Computed values

crystal & symmetry & functional & volume of the conventional unit cell (hexagonal axes, 12 atoms) [Å³] \\
\hline
YKO$_{2}$ & R-3m & GGA-PBEsol & 188.9 \\